{"formula": "2H-SnS2", "sg": "P-3m1", "case": "Sb on Sn's site", "xc": "HSE06", "PL band width W(300 K) for hole capture by the 0 state [eV]": 0.40}
{"formula": "Al2O3", "sg": "Pna21", "case": "S on O's site, site 4a at 0.02 0.82 0.13", "xc": "r²SCAN with HSE06 band edges", "remark": "further charges may be stable", "PL FWHM (300 K, electron capture, initial charge +1) [eV]": 0.81}
{"formula": "As₂O₇Ti", "sg": "C2/c", "case": "As interstitial", "xc": "r²SCAN with HSE06 band edges", "remark": "further charges may be stable", "PL band width W(300 K) for hole capture by the +1 state [eV]": 0.73}
{"formula": "Sr3GeO5", "sg": "P4/ncc", "case": "Al on Ge's site", "xc": "r²SCAN with HSE06 band edges", "remark": "further charges may be stable", "PL FWHM (300 K, electron capture, initial charge 0) [eV]": 0.59}
{"formula": "N₂O₂Pt", "sg": "R3̄m", "case": "Cl at the O position", "xc": "r²SCAN+rVV10 with HSE06 band edges", "remark": "further charges may be stable", "PL FWHM (300 K, electron capture, initial charge +1) [eV]": 0.43}
{"formula": "SrSeO3", "sg": "P21/m", "case": "La on Sr's site", "xc": "r²SCAN with HSE06 band edges", "PL band width W(300 K) for hole capture by the -1 state [eV]": 0.61}
{"formula": "Al₂Cu₃GaSe₆", "sg": "C2", "case": "Fe at the Cu position, Wyckoff site 2a, x = 0, y = 0, z = 0", "xc": "r²SCAN with HSE06 band edges", "PL band width W(300 K) for hole capture by the 0 state [eV]": 0.22}
{"formula": "MgZn2(AsO4)2", "sg": "P21/c", "case": "Si on As's site", "xc": "r²SCAN with HSE06 band edges", "PL FWHM (300 K, electron capture, initial charge 0) [eV]": 0.68}